Calculated properties

With r2SCAN meta-GGA, we obtain for Ta5W4 [I4/mmm, #139] a unit cell volume of 304.7 Å³ and a number of formula units Z of 2.